Computed values

Q: What does DFT (r2SCAN) give for Cs2Ga2As2O7 (Imm2, no. 44)?
A: The electron effective mass along [100] is 0.72 mₑ, the me* along b is 1.4 mₑ and the electron effective mass me* along the c direction is 1.8 mₑ.

Task: estimate the DFT (PBEsol) result for Zr2Ru3In (P4/mmm, no. 123).
Answer: minimum optical phonon frequency ω_min at the Γ point (imaginary modes negative) 91.38 cm⁻¹, phonon-limited basal-plane resistivity at 300 K 9.094 μΩ-cm, phonon-induced electrical resistivity in the c direction at 300 K 9.019 μΩ-cm, λe-ph 0.230 and conduction-electron mean free path at 300 K 18.63 nm

Task: estimate the DFT (r2SCAN) result for the (100) facet of Be5Te3Se2 (I-4m2, no. 119) (top layer Be5Te3Se2, then Be5Te3Se2, from the bulk band edges).
Answer: surface electron affinity 3.15 eV

Task: estimate the r²SCAN+rVV10 result for a random solid solution of HfSe1.5S1.5 (P21/m, no. 11).
Answer: enthalpy of formation -1.27 eV atom⁻¹

Q: What does DFT (PBEsol) give for BeCd3SeTe3 (R3m, no. 160)?
A: The mh* (harmonic average over directions) is 0.182 mₑ.

Task: estimate the DFT (r2SCAN) result for Nb32N3 (P2/m).
Answer: bare plasma frequency ωpl 3.92 eV, vF,rms 3.29 ×10⁵ m/s, resistivity–mean free path product (ρλ) 11.2 ×10⁻¹⁶ Ω m², ωp,min 2.49 eV, largest intraband plasma frequency 5.72 eV and figure of merit ρλ along the optimal transport axis 5.39 ×10⁻¹⁶ Ω m²

Task: estimate the r²SCAN shifted to the HSE06 gap result for RbSeO2F (P21/m, no. 11).
Answer: photon energy hν at the 1 per micron onset of direct absorption 4.97 eV, calculated excess of the optical onset over the energy gap 0.01 eV, photon energy hν at the 10 per micron onset of direct absorption 5.12 eV, direct absorption coefficient at 589 nm 0.00 per μm and ideal solar cell efficiency for a 0.5 μm thick absorber with direct absorption only 0.0 %

Q: What does hybrid DFT (HSE06) give for TaMoSi3C5 (R3m, no. 160)?
A: The V/N is 11.6 Å³/atom.

Q: What does hybrid DFT (HSE06) give for Ra2SiO4 (C2/c, no. 15)?
A: The calculated minimum direct band gap is 4.91 eV.

Q: What does r²SCAN+U give for CoSiO3 (Pbca)?
A: The rms displacement u_rms of Co along [100] at T = 298 K is 0.072 Å, the RMS atomic displacement (Co, b axis, 298 K) is 0.081 Å, the root-mean-square displacement of cobalt along the c axis at 298 K is 0.075 Å, the rms displacement u_rms of Si along [100] at T = 298 K is 0.061 Å, the RMS atomic displacement (Si, b axis, 298 K) is 0.062 Å and the root-mean-square displacement of silicon along the c axis at 298 K is 0.068 Å.

Task: estimate the DFT (r2SCAN) result for MgP2 (P21/c).
Answer: density of states effective mass for electrons 0.46 mₑ, CB effective density of states at 300 K 7.9e+18 cm⁻³, energy separation to the next conduction band 0.28 eV, valence-band hole effective mass 0.87 mₑ, mh* (DOS) 4.4 mₑ and effective DOS Nv (T = 300 K) 2.3e+20 cm⁻³

Task: estimate the r²SCAN+rVV10 result for AgCd2InS4 (Cm, no. 8).
Answer: enthalpy of formation -0.65 eV atom⁻¹

Q: What does DFT (r2SCAN) give for VCrCoIr (Pmmm, no. 47)?
A: The Cr quadrupolar coupling constant CQ (absolute value) is 7.88 MHz, the highest NQR transition frequency for Cr is 4.48 MHz, the principal component of the electric field gradient at the cobalt site is 4.56 ×10²¹ V/m², the Co quadrupolar coupling constant CQ (absolute value) is 46.3 MHz and the highest NQR transition frequency for Co is 9.93 MHz.

Task: estimate the DFT (r2SCAN) result for the 193Ir Mössbauer spectrum of Ta6W5Ir (Immm, no. 71).
Answer: δ(Ir) relative to metallic Ir 1.11 mm/s

Q: What does DFT (PBEsol) give for Ni2HfGe2 (I4/mmm, no. 139)?
A: The calculated electronic band gap is 0.00 eV.

Q: What does SOGGA give for a neutral boron interstitial in Ca2LaSe3 (P-3m1, no. 164) (24-site supercell)?
A: The D(E) averaged from about 0.4 eV below to about 0.4 eV above EF is 0.232 states/eV per atom.